| crystal | method | radiative lifetime [ns] |
|---|---|---|
| OV (q = 0) in cubic (3C) SiC | ΔSCF r2SCAN with transition dipole from the orbitals | 26.3 |